Computed values

Formula, Space group, Case, Theory, Remark, γ_surf [J/m^2]
L21 Cu2TiAl, -, (100) face, DFT (r2SCAN), -, 2.14
Sr21La6O26, "Fm-3m, #225", (311) face, DFT (r2SCAN), perhaps lowered by a distortion, 0.83
Hg2ZnO3, Cmc21, "(100) surface, 10.5 Å film", r2SCAN+D3(BJ), -, 0.71
Ti4Nb3, "I4/mmm, #139", "(110) face, 11.5 Å film", DFT (r2SCAN), -, 2.01